DFT results

Task: estimate the PBEsol result for HfSn3O8 in #71.
Answer: mean Hf–neighbor distance (6 nearest neighbors) 2.072 angstrom